## BaHf2W2S6 (space group P4/mmm)
PBEsol results
volume of the unit cell: 215.7 Å³
number of atoms in the cell: 11

## LiHf2N3 (space group P-3m1)
PBEsol results
volume of the unit cell (Z = 1): 68.47 Å³

## calcium metavanadate (CaV2O6) (space group P-31m)
CHGNet 0.3.0 (machine-learned potential) results
volume of the unit cell (9 atoms): 110.2 Å³

## GaAl2P3 (space group Imm2)
PBEsol results
volume of the unit cell: 244.3 Å³
number of formula units Z: 2

## A15 Nb3Sn (space group Pm-3n)
r²SCAN0 results
volume of the unit cell (8 atoms): 147.0 Å³
volume per atom: 18.38 Å³

## Sr3WP4 (space group P2_1/c)
r2SCAN results
volume of the unit cell: 882.9 Å³
number of formula units Z: 4
volume per atom: 27.59 Å³

## MgAg2SiS4 (space group I-42m)
SCAN+rVV10 results
volume of the unit cell: 339.6 Å³
number of atoms in the cell: 16

## Mg5Y (space group P4/mmm)
PET-MAD-S 1.6 (machine-learned potential) results
volume of the unit cell (6 atoms): 146.0 Å³

## cadmium indium sulfide (CdIn2S4) (space group R3m)
r²SCAN+D3(BJ) results
volume of the unit cell (hexagonal axes): 507.8 Å³
number of formula units Z: 3
volume per atom: 24.18 Å³

## LaCoPoO6 (space group P312)
PBEsol results
volume of the unit cell: 121.5 Å³
number of formula units Z: 1

## Al3GaN3As (space group Cm)
HSE06 results
volume of the unit cell (Z = 2): 209.9 Å³

## TiCo3B (space group Pm-3m)
rSCAN results
volume of the unit cell (5 atoms): 52.83 Å³

## Pd2O(SO4) (space group P-1)
r²SCAN+rVV10 results
volume of the unit cell (16 atoms): 226.4 Å³

## α-sodium tetraborate (space group P-1)
PET-OMat (a learned potential that was trained on PBE), at its own relaxed structure and not DFT's results
volume of the unit cell (Z = 4): 614.1 Å³

## In2B4SbAs5 (space group Cm)
r2SCAN results
volume of the unit cell: 475.4 Å³
number of formula units Z: 2

## NaTlSn2 (space group I4/mmm)
r2SCAN results
volume of the unit cell: 215.2 Å³
number of atoms in the cell: 8

## SrSbSe2F (space group P4/nmm)
rev-vdW-DF2 results
volume of the unit cell: 242.1 Å³
number of formula units Z: 2

## TiGe3O8 (space group C2/m)
rigid-ion Morse (force field) results
volume of the unit cell (24 atoms): 231.8 Å³
volume per atom: 9.660 Å³

## HfTaTeSSe2 (space group C2/m)
rev-vdW-DF2 results
volume of the unit cell: 579.8 Å³
number of atoms in the cell: 24
volume per atom: 24.16 Å³

## CsNiIrF6 (space group Imma)
r²SCAN+U results
volume of the unit cell: 563.0 Å³
number of atoms in the cell: 36

## Ta4NiIr7 (space group C2/m)
MACE-MPA-0 (machine-learned potential) results
volume of the unit cell (Z = 2): 364.3 Å³

## ZrNiSi2 (space group Pmn2_1)
PBE results
volume of the unit cell: 116.1 Å³
number of atoms in the cell: 8

## Ag2HgSnTe2S2 (space group C2)
r²SCAN+rVV10 results
volume of the unit cell (16 atoms): 453.8 Å³

## WTa5Nb (space group Cm)
r2SCAN results
volume of the unit cell (14 atoms): 248.1 Å³
volume per atom: 17.72 Å³

## Au4Cu (space group I4/mmm)
PBEsol results
volume of the unit cell: 158.9 Å³
number of atoms in the cell: 10

## BaLuGaO4 (space group Pnma)
r²SCAN+rVV10 results
volume of the unit cell (Z = 4): 464.8 Å³

## Cs4AuBr3 (space group Cmmm)
r2SCAN results
volume of the unit cell: 781.5 Å³
number of formula units Z: 2

## MnVI5 (space group P-1)
r²SCAN+U+rVV10 results
volume of the unit cell: 486.5 Å³
number of atoms in the cell: 14
volume per atom: 34.75 Å³

## RbK2Mo3As3 (space group P2_1/m)
r2SCAN results
volume of the unit cell (18 atoms): 515.7 Å³

## potassium hexafluoroiodate (KIF6) (space group Cmcm)
PBE results
volume of the unit cell (Z = 4): 959.4 Å³

## PtCu (space group P-6m2)
PET-MAD-S 1.6 (machine-learned potential) results
volume of the unit cell: 27.38 Å³
number of formula units Z: 1

## Mo6BC3 (space group Amm2)
r2SCAN results
volume of the unit cell (Z = 2): 222.0 Å³